Computed values

At the r2SCAN level, trigonal Hf$_{2}$TaC$_{2}$N in P3m1 shows a lowest optical phonon frequency at Γ (imaginary shown as negative) of 86.88 cm^-1. According to PBEsol, rhombohedral ordered In$_{0.5}$Al$_{0.5}$N in R3m ((0001)-plane biaxial strain: -0.8%) has a lowest optical phonon frequency at Γ (imaginary shown as negative) of 137.0 cm^-1, a direction-averaged lattice contribution to the thermal conductivity at 300 K of 86.41 W m⁻¹ K⁻¹, a κ$_{L}$ perpendicular to c at 300 K of 96.74 W m⁻¹ K⁻¹, a κ$_{L}$ along the c axis at 300 K of 65.75 W m⁻¹ K⁻¹ and an orientation-averaged phonon thermal conductivity at 300 K for isotopically pure material of 87.29 W m⁻¹ K⁻¹. At the LDA level, hcp Cd in P63/mmc (at 1 GPa) shows a lowest optical phonon frequency at Γ (imaginary shown as negative) of 46.20 cm^-1. At the PBEsol level, ringwoodite (Mg$_{2}$SiO$_{4}$) (+2.4% uniaxial strain parallel to [001]) shows a lowest optical phonon frequency at Γ (imaginary shown as negative) of 188.5 cm^-1, a direction-averaged lattice contribution to the thermal conductivity at 300 K of 26.34 W m⁻¹ K⁻¹, a κ$_{L}$ perpendicular to c at 300 K of 27.91 W m⁻¹ K⁻¹, a κ$_{L}$ along the c axis at 300 K of 23.20 W m⁻¹ K⁻¹ and an orientation-averaged phonon thermal conductivity at 300 K for isotopically pure material of 27.04 W m⁻¹ K⁻¹. Measurements on unstrained Mg2SiO4 (Pnma) find a thermal conductivity of 0.034 W/(cm K) (ceramic, 298 K, sintered, bulk density 2.8 g/cm3). Measurements on unstrained Mg2SiO4 (forsterite, Pnma) find a thermal conductivity of 3.3 W/(m K) (ceramic). According to LDA, tetragonal KNaTe in P4/nmm has a lowest optical phonon frequency at Γ (imaginary shown as negative) of 60.41 cm^-1, a mean high-frequency relative permittivity of 4.471 and a directionally averaged long-wavelength refractive index of 2.115. At the PBE level, Ga in Cmce shows a lowest optical phonon frequency at Γ (imaginary shown as negative) of 68.95 cm^-1. At the SevenNet-0 (machine-learned potential) level, NbMo2Al in P4/mmm (remark: doubtful: it relaxed to a cell whose proportions differ from the given one's by over 8%) shows a lowest optical phonon frequency at Γ (imaginary shown as negative) of 106.3 cm^-1. At the PBEsol level, hcp Ag shows a lowest optical phonon frequency at Γ (imaginary shown as negative) of 68.73 cm^-1, a phonon resistivity ρ$_{ph}$ perpendicular to c at T = 300 K of 1.924 μΩ·cm, a phonon resistivity ρ$_{ph}$ parallel to c at T = 300 K of 1.901 μΩ·cm, an electron-phonon mass enhancement parameter λ of 0.140 and an electron mean free path at 300 K of 45.37 nm. Measurements on Ag (Fm-3m) find a resistivity of 1.59 μΩ cm (DC), a resistivity of 1.61 μΩ cm (bulk) and an electron–phonon coupling constant of 0.1 (point-contact (transport-like) lambda, free-electron model, point-contact spectroscopy).